Formula  Space group  Functional  Result
Zn3Hg2SeTe4  R3m, #160  SevenNet-0 (machine-learned potential)  unit cell volume (hexagonal axes, 30 atoms) 932.2 Å³
ZrTa2Ti3  P4/mmm, #123  r²SCAN  cell volume 110.9 Å³; number of formula units Z 1; volume per atom 18.49 Å³